We ran r2SCAN+rVV10 on GeS4 (I41/amd) and found that its net magnetic moment per f.u. is 0.00 μB.

When GaNpBr₄ (Imma) is calculated with r2SCAN+rVV10, the net moment is 0.00 μB/formula unit.

We ran HSE on tetragonal Cu₂S and found that its net magnetic moment is 0.00 μB per formula unit.

When Rb₂RaH₄ (I4̄2d) is calculated with r2SCAN+rVV10, the net magnetic moment is 0.00 μB per formula unit.